| Formula | Symmetry | System | Theory | Remark | Result |
|---|---|---|---|---|---|
| K3Ac3NpS8 | R-3m | - | r2SCAN+rVV10 | - | energy above hull 51 meV/atom; cohesive energy 5.03 eV/atom; density 4.51 g/cm³; formation energy with spin-orbit coupling -2.101 eV/atom |
| YFeNi2 | P63/mmc | - | DFT-r2SCAN | - | mean Bader basin volume (Y) 15.7 Å³; mean Bader basin volume (Fe) 15.4 Å³; mean Bader basin volume (Ni) 16.9 Å³ |
| K3PaNb2O9 | P-3m1 | - | DFT-r2SCAN | - | electron mass (in the ab plane) 0.89 m_e; electron mass (along c) 1.4 m_e |
| GeP | P-3m1 | sheet, 1 layer | MACE-MPA-0+D3(BJ) (machine-learned potential) | - | cleavage energy 0.6 J/m² |
| YCu4Au | F-43m | - | the RPA on the volume (on r2SCAN's orbitals) | - | volume by the RPA 14.81 Å³ per atom |
| Hf4ZrS4Se6 | Cm | 2D slab, thickness 1 layer | HSE06+D3(BJ) | - | surface electron affinity 4.9 eV |
| CsNa2CeBr6 | R3 | - | DFT-HSE06 | - | sizes of the largest moments within atomic spheres (Ce) 0.99 μB |
| BaY2Si2O7F2 | P-1 | - | DFT-r2SCAN | - | energy above hull 0.0 meV/atom; cohesive energy 6.61 eV/atom; density 4.63 g/cm³ |
| BaNi3V2O8(OH)2 | R-3m | - | r2SCAN+U | - | electrons per atom (filled shells, O 2p) 5.0; band centre from the valence band top (filled shells, O 2p) -3.20 eV; electrons per atom (filled shells, H 1s) 0.3; band centre from the valence band top (filled shells, H 1s) -7.15 eV |
| MgPtAu2O4 | P2/m | - | DFT-r2SCAN | - | gap slope with pressure -5.3 meV/GPa; calculated gap slope with log volume 0.76 eV; calculated least direct gap slope with log volume -1.40 eV; hydrostatic bulk modulus 143 GPa |
| Hf3O3N2 | Cm | - | DFT-r2SCAN | - | elastic constant (C46) -0.3 GPa |
| Ni5Ir | P-62m | - | DFT-r2SCAN | without LO-TO splitting | highest zone-center phonon 274 cm⁻¹ |